Crystal; Space group; Functional; Result
Y3Li3Sb4; I-43d; r²SCAN+rVV10; volume of the conventional unit cell (Z = 4) 910.8 Å³
hexagonal HoH3O3; -; r2SCAN; "volume of the conventional unit cell 119.2 Å³; number of atoms in the cell 14"
GaAg6Sb; Pmm2; SevenNet-l3i5 (machine-learned potential); "volume of the conventional unit cell 151.2 Å³; number of formula units Z 1"
Fe6CoNi5; P2/m; EAM (force field); "volume of the conventional unit cell 136.2 Å³; number of atoms in the cell 12"
PbCdRbCs; Ama2; PET-OMat-S (machine-learned potential); volume of the conventional unit cell (16 atoms) 766.2 Å³
SrZnO2 (strontium zincate); P3_121; HISS; volume of the conventional unit cell (12 atoms) 180.4 Å³
RhRu4MoNb2; P4/mmm; MACE-MPA-0 (machine-learned potential); "volume of the conventional unit cell (Z = 1) 122.8 Å³; volume per atom 15.34 Å³"
Cs6OTe2; P-3m1; PBEsol+D4; "volume of the conventional unit cell 356.3 Å³; number of formula units Z 1"
AlBAsSb; Pmm2; r2SCAN; "volume of the conventional unit cell (4 atoms) 83.34 Å³; volume per atom 20.83 Å³"
Hg3SeTe2; Pmm2; r2SCAN; volume of the conventional unit cell (12 atoms) 401.4 Å³
Co3Rb2S4; Fmmm; SevenNet-0 (machine-learned potential); "volume of the conventional unit cell (Z = 4) 763.2 Å³; volume per atom 21.20 Å³"
WTa5; Cmmm; HSE06; volume of the conventional unit cell (12 atoms) 212.2 Å³
W (wolfram); Cccm; PBEsol; volume of the conventional unit cell (12 atoms) 193.0 Å³
Pb2AlBr7; P31m; r²SCAN+rVV10; volume of the conventional unit cell (Z = 1) 350.2 Å³
HgZnS2; R3m; PBE; "volume of the conventional unit cell (hexagonal axes) 281.0 Å³; number of formula units Z 3"
half-Heusler TiCoSb; F-43m; BLYP; "volume of the conventional unit cell 213.7 Å³; number of formula units Z 4"